Calculations on AlHfPt2 (space group P6_3/mmc, no. 194) with r2SCAN yield a volume of the conventional unit cell of 135.4 Å³ and a number of formula units Z of 2.